PET-MAD-S 1.6 (machine-learned potential) predicts that ScGaN2 (Pmc2_1, #26) has a cell volume of 102.4 Å³, a number of formula units Z of 2 and a volume per atom of 12.80 Å³. r2SCAN predicts that CuAl4As3Te2 (I-4m2, #119) has a unit-cell volume of 492.0 Å³ and a number of formula units Z of 2. r2SCAN gives LaIr2GeSi (I4mm) a unit cell volume of 181.7 Å³ and a number of atoms in the cell of 10. r2SCAN predicts that Ba2ZrTcO6 (I4/mcm, #140) has a unit-cell volume (40 atoms) of 559.6 Å³ and a volume per atom of 13.99 Å³. r2SCAN gives SiH3F3·H2O (P21) a unit cell volume (20 atoms) of 218.6 Å³ and a volume per atom of 10.93 Å³. MACE-MPA-0 (machine-learned potential) predicts that ordered Zn0.5Hg0.5S (Pmc2_1, #26) has a unit-cell volume (8 atoms) of 186.6 Å³. PBE predicts that K2AgMnF6 (Fm-3m, #225) has a unit cell volume (40 atoms) of 648.9 Å³. bond-order (force field) predicts that Cd2SeTe (R3m, #160) has a unit cell volume (hexagonal axes) of 367.9 Å³, a number of formula units Z of 3 and a volume per atom of 30.66 Å³. PBEsol predicts that ScPtC2 (P4/nmm, #129) has a conventional cell volume of 96.99 Å³ and a number of formula units Z of 2. MACE-MPA-0 (machine-learned potential) gives Na2AgAsTe4 (I-4, #82) a conventional cell volume (16 atoms) of 521.5 Å³. r²SCAN+D3(BJ)-ATM predicts that CdSe (cadmium selenide) (P4_2/mnm, #136) has a cell volume V (8 atoms) of 239.3 Å³. PET-OMAD-S (machine-learned potential) predicts that Ba2TiVS6 (P-3m1, #164) has a volume of the conventional unit cell of 213.2 Å³, a number of formula units Z of 1 and a volume per atom of 21.32 Å³. LAK predicts that NiAu2InSn (P3m1, #156) has a unit-cell volume of 107.1 Å³, a number of atoms in the cell of 5 and a volume per atom of 21.42 Å³. r2SCAN predicts that Y2IrPdC (P4/mmm) has a unit-cell volume of 94.40 Å³ and a number of formula units Z of 1. PBE predicts that Ni2AlO4 (I41/amd) (remark: not the ground state) has a volume of the conventional unit cell of 272.8 Å³ and a number of atoms in the cell of 28. PBEsol predicts that PbNb6Se16 (Amm2) has a unit-cell volume (46 atoms) of 1167 Å³.